Simulation summary

We ran r2SCAN+rVV10 on Cu(111)/La$_2$SiO$_5$(100) and found that its vertical distance across the interface is 2.21 Å. We ran r2SCAN + SOC on monoclinic InAsSe$_3$ (C2/m, no. 12) (remark: The undoped crystal's own electrons and holes change the coefficient by 10 μV/K or more up to 10¹⁹ per cm³ at 600 K and up to 10²⁰ at 900 K, and the second set's often at heavier doping and lower temperature too. Those values, of which some even have their sign reversed, hang on the gap, and on giving electrons and holes the same relaxation time. r2SCAN usually makes a gap too narrow. HSE06 gives these bands a gap of 0.87 eV) and found that its undoped electrical conductivity over relaxation time at room temperature is 0.0015 ×10¹⁸ per Ω m s, its undoped electrical conductivity over relaxation time at 600 K is 0.22 ×10¹⁸ per Ω m s and its undoped electrical conductivity over relaxation time at 900 K is 1.3 ×10¹⁸ per Ω m s. When tetragonal CoBe$_4$ (I4/m, no. 87) (spin-orbit: if heavy) is calculated with r2SCAN with the coupling to phonons, the Sommerfeld coefficient γ (r2SCAN, SOC-corrected where applicable) is 3.89 mJ/(mol K²). When Ba2SeH2 (I4/mmm) is calculated with WC, the lowest ω$_{opt}$(Γ) (< 0 if imaginary) is 73.82 cm⁻¹. We ran r2SCAN on tetragonal Cr$_2$Pt$_9$In (P4/mmm, no. 123) and found that its electron occupation of the 5p subshell per indium atom is 2.1 and its In 5p-band center vs. E$_F$ (occupied states) is -4.83 eV. When triclinic Bi$_2$O$_2$(SO$_3$) (P1, no. 1) is calculated with r2SCAN, the cell volume per atom is 14.5 Å^3/atom. We ran TASK on SrY2F8 (C2/m) (remark: doubtful) and found that its reciprocal of the direction-averaged inverse hole effective mass is 4.373 m_e. We ran a dielectric-dependent hybrid + SOC on the PbZr$_x$Sn$_{1-x}$O$_3$ (x = 0.5)/CaHfO$_3$ heterojunction (substrate: PrScO$_3$(001)) (remark: this method failed a lab check: barrier for electrons) and found that its conduction-band edge of CaHfO$_3$ above that of PbZr$_{0.5}$Sn$_{0.5}$O$_3$ is 2.521 eV. We ran r2SCAN on an orthorhombic CoRu$_2$B(110) slab (Pnma, no. 62) and found that its surface energy γ is 2.65 J/m^2. When F on O's site in MgBeO2 (Pna21) (site 4a at 0.11 0.15 0.43, in the growth that favours it most) is calculated with r2SCAN with HSE06 band edges (remark: further charges may be stable), the E$_{form}$ at the VBM (q = +1) is -4.02 eV. We ran r2SCAN on LaPtAl4Ge2 (R-3m) and found that its absolute value of eQV_zz/h at the germanium nucleus is 14.6 MHz and its frequency of the uppermost Ge NQR line is 2.43 MHz. When tetragonal In$_4$GeBi$_2$S (I$\bar{4}$2m, no. 121) is calculated with PET-MAD-S 1.6 (machine-learned potential), the isotropic shear modulus μ (Hill approximation) is 18.47 GPa, the VRH Young's modulus is 48.30 GPa, the stiffness matrix element C11 is 57.58 GPa, the stiffness matrix element C12 is 33.72 GPa, the stiffness matrix element C13 is 34.30 GPa and the stiffness matrix element C33 is 57.06 GPa. When a (101) slab of Nb$_2$Pt (~12 Å thick, outermost Nb replaced by Hf) is calculated with HSE12s, the theoretical energy gap is 0.00 eV. When hexagonal NbRuGe (P$\bar{6}$2m, no. 189) is calculated with r2SCAN, the imaginary part of the interband dielectric function at 3 eV is 20 and the imaginary part of the interband dielectric function at 5 eV is 10. We ran r2SCAN+rVV10 on monoclinic KTl$_2$LaCl$_6$ (P2$_1$/c, no. 14) and found that its average net Bader charge per K atom is 0.86 e, its average net Bader charge per Tl atom is 0.76 e, its average net Bader charge per La atom is 2.11 e and its average net Bader charge per Cl atom is -0.75 e. When SrAg3Al2 (P6/mmm) (+1.5% uniaxial strain along [0001]) is calculated with r2SCAN+rVV10, the cell volume per atom is 20.5 Å^3/atom.